Computed values

Task: estimate the PBEsol result for Sr4ZrPb3O12 (strontium zirconium lead oxide) (space group P-1, #2) (+0.8% equibiaxial strain in (010)).
Answer: E_strained − E_unstrained 1.215 meV atom⁻¹ and average in-plane stress (tensile positive) 1.674 GPa

Task: estimate the HSE06 result for Ti vacancy in Ti2Ir2BiAs (space group Pm) (site 1b at 0.61 0.5 0.88).
Answer: (−2/−1) thermodynamic transition level above the valence band edge 0.34 eV, (−2/−1) thermodynamic transition level below the conduction band edge 0.90 eV, (−3/−2) thermodynamic transition level above the valence band edge 0.35 eV, (−3/−2) thermodynamic transition level below the conduction band edge 0.90 eV, (−4/−3) thermodynamic transition level above the valence band edge 0.48 eV and (−4/−3) thermodynamic transition level below the conduction band edge 0.76 eV